DFT results

[DFT (r2SCAN)] LaScCu2Ga2 (P-3m1): average Bader volume of La = 24.1 Å^3, average Bader volume of Sc = 11.0 Å^3, average Bader volume of Cu = 18.8 Å^3, average Bader volume of Ga = 21.5 Å^3
[r2SCAN+rVV10] triclinic C6H14Cl3N2NaO8 (P-1): average Bader volume of Na = 9.0 Å^3, average Bader volume of C = 7.1 Å^3, average Bader volume of O = 19.6 Å^3, average Bader volume of N = 15.4 Å^3, average Bader volume of H = 2.1 Å^3, average Bader volume of Cl = 27.5 Å^3
[DFT (r2SCAN)] V3Ru4Cu (R-3m): average Bader volume of V = 9.0 Å^3, average Bader volume of Ru = 16.7 Å^3, average Bader volume of Cu = 11.2 Å^3
[DFT (r2SCAN)] tetragonal Ca4MgAg5 (P4/mmm): average Bader volume of Ca = 14.9 Å^3, average Bader volume of Mg = 7.5 Å^3, average Bader volume of Ag = 33.8 Å^3
[DFT (r2SCAN)] orthorhombic Fe3Ni2Pd3 (Pmmm): average Bader volume of Fe = 10.8 Å^3, average Bader volume of Ni = 11.7 Å^3, average Bader volume of Pd = 15.8 Å^3
[DFT (r2SCAN)] tetragonal Ta2RhPt (I4/mmm): average Bader volume of Ta = 13.6 Å^3, average Bader volume of Rh = 16.8 Å^3, average Bader volume of Pt = 19.4 Å^3
[r2SCAN+rVV10] Pb5GeBr12 (C2/m): average Bader volume of Pb = 25.3 Å^3, average Bader volume of Ge = 18.1 Å^3, average Bader volume of Br = 38.6 Å^3
[DFT (r2SCAN)] Pd5PtIn2 (Pbam): average Bader volume of Pd = 16.2 Å^3, average Bader volume of Pt = 18.6 Å^3, average Bader volume of In = 14.2 Å^3
[r2SCAN+rVV10] C11H13NO3 (P21): average Bader volume of C = 9.9 Å^3, average Bader volume of H = 6.4 Å^3, average Bader volume of O = 16.2 Å^3, average Bader volume of N = 9.3 Å^3
[DFT (r2SCAN)] orthorhombic LaRuGa (Pnma): average Bader volume of La = 21.4 Å^3, average Bader volume of Ru = 22.9 Å^3, average Bader volume of Ga = 17.4 Å^3
[r2SCAN+U+rVV10] trigonal RbVSbI6 (P312): average Bader volume of Rb = 30.2 Å^3, average Bader volume of V = 13.5 Å^3, average Bader volume of Sb = 23.2 Å^3, average Bader volume of I = 51.6 Å^3
[DFT (r2SCAN)] hexagonal Sc6Co5Al7 (P63/mcm): average Bader volume of Sc = 11.5 Å^3, average Bader volume of Co = 23.6 Å^3, average Bader volume of Al = 13.3 Å^3
[r2SCAN+rVV10] monoclinic C16H20N2O (C2): average Bader volume of C = 10.1 Å^3, average Bader volume of H = 6.7 Å^3, average Bader volume of O = 17.3 Å^3, average Bader volume of N = 13.6 Å^3
[DFT (r2SCAN)] rhombohedral Sc4Pd2CuZn (R-3m): average Bader volume of Sc = 11.4 Å^3, average Bader volume of Pd = 27.1 Å^3, average Bader volume of Cu = 21.5 Å^3, average Bader volume of Zn = 21.5 Å^3
[r2SCAN+rVV10] monoclinic ordered Cs0.25Li0.75I (Pm): average Bader volume of Cs = 40.7 Å^3, average Bader volume of Li = 4.1 Å^3, average Bader volume of I = 58.3 Å^3
[r2SCAN+rVV10] La9Sb16Br3 (P63/m): average Bader volume of La = 23.0 Å^3, average Bader volume of Sb = 34.1 Å^3, average Bader volume of Br = 32.9 Å^3